HfZrTiN3 (No. 5) by PBEsol+DMFT => electronic specific heat coefficient C_el/T 6.258 mJ/(mol K²)
Ti4VB6 (Cmmm) by DFT (r2SCAN) => E_above_hull 78 meV per atom, E_coh per atom 6.39 eV atom⁻¹, electronic DOS g(E_F) 0.49 per eV per atom, bare Sommerfeld coefficient 12.6 mJ/(mol K²), volumetric mass density 4.75 g/cc
ZrCoNi4 (F-43m) by DFT (r2SCAN) => E_above_hull 29 meV per atom, E_coh per atom 5.12 eV atom⁻¹, electronic DOS g(E_F) 0.62 per eV per atom, bare Sommerfeld coefficient 8.76 mJ/(mol K²), volumetric mass density 8.61 g/cc
PaHCl2 (No. 160) by r²SCAN+rVV10 => E_above_hull 0.0 meV per atom, E_coh per atom 4.56 eV atom⁻¹, electronic DOS g(E_F) 0.04 per eV per atom, bare Sommerfeld coefficient 0.36 mJ/(mol K²), volumetric mass density 6.04 g/cc, heat of formation with spin-orbit effects included -1.584 eV atom⁻¹
VCu3 (No. 225) by PBEsol+DMFT => electronic specific heat coefficient C_el/T 11.036 mJ/(mol K²)
LaV2B2 (No. 139) by PBEsol+DMFT => electronic specific heat coefficient C_el/T 12.425 mJ/(mol K²)
Ga17Al12 (No. 217) by DFT (r2SCAN) => E_above_hull 109 meV per atom, E_coh per atom 3.04 eV atom⁻¹, electronic DOS g(E_F) 0.36 per eV per atom, bare Sommerfeld coefficient 24.4 mJ/(mol K²), volumetric mass density 5.00 g/cc
La11Ni4Si6 (C2/m) by DFT (r2SCAN) => E_above_hull 0.0 meV per atom, E_coh per atom 4.91 eV atom⁻¹, electronic DOS g(E_F) 0.57 per eV per atom, bare Sommerfeld coefficient 28.4 mJ/(mol K²), volumetric mass density 5.88 g/cc
TiW2Mn (P4/nmm) by PBEsol+DMFT => electronic specific heat coefficient C_el/T 5.752 mJ/(mol K²)
La2Mg2Te5 (No. 115) by PET-MAD, harmonic, on a structure that the potential relaxed and DFT didn't => upper-to-lower edge frequency ratio of the lowest phonon band gap (machine-learning potential, 1 if no gap) 1.53, zero-point energy from a machine-learned potential 22.6 meV per atom, S_vib (298 K, MLIP) 390.6 J/(mol K)
Ta4AlC2P (No. 187) by DFT (r2SCAN) => E_above_hull 58 meV per atom, E_coh per atom 7.44 eV atom⁻¹, electronic DOS g(E_F) 0.35 per eV per atom, bare Sommerfeld coefficient 6.56 mJ/(mol K²), volumetric mass density 12 g/cc, heat of formation with spin-orbit effects included -0.687 eV atom⁻¹
RuAl3 (No. 63), on the lattice of NiAl3 by PBEsol+DMFT => electronic specific heat coefficient C_el/T 3.648 mJ/(mol K²)